Calculated properties

Formula; Symmetry; Theory; Result
La2Hf2O7; C2/m; MACE-MPA-0 (machine-learned potential); cell volume (Z = 2) 403.8 Å³
HfCoNiSi2; I-4m2, tetragonal; HSE12; cell volume (10 atoms) 135.2 Å³
Sr8AuN4; R-3m, rhombohedral; r2SCAN+rVV10; "cell volume (hexagonal axes) 1094 Å³; number of atoms in the cell 39"
Gd2Th5O13; P1, triclinic; r2SCAN; "cell volume 302.2 Å³; number of formula units Z 1; volume per atom 15.11 Å³"
TaIrO4; P21/c, monoclinic; PBE; cell volume (Z = 2) 126.2 Å³
SrBa3Ti4O12; Amm2, orthorhombic; MACE-MPA-0+D3(BJ) (machine-learned potential); "cell volume 511.4 Å³; number of formula units Z 2"
CsRbPb2Cl6; P4/mmm, tetragonal; MACE-MPA-0+D3(BJ) (machine-learned potential); "cell volume 364.1 Å³; number of formula units Z 1; volume per atom 36.41 Å³"
germanium; I4/mmm, tetragonal; GFN1-xTB (tight binding); "cell volume 37.19 Å³; number of atoms in the cell 2; volume per atom 18.59 Å³"
Th2C2Te; C2/c; r2SCAN; "cell volume 438.6 Å³; number of formula units Z 4"
KCaAl2F9; C2221, orthorhombic; r2SCAN; cell volume (Z = 12) 1975 Å³
HfMnRhGe; F-43m, cubic; BLYP; "cell volume (16 atoms) 248.4 Å³; volume per atom 15.53 Å³"
W2TeO9; Cmmm, orthorhombic; PBE; "cell volume 364.7 Å³; number of atoms in the cell 24"